r²SCAN predicts that Tl3Cu2PdF9 in P-3m1, #164 has a calculated electronic band gap E_g with SOC included of 0.00 eV.
r²SCAN predicts that Tl4CdU3O12 in Im-3m, #229 has a calculated electronic band gap E_g with SOC included of 1.45 eV.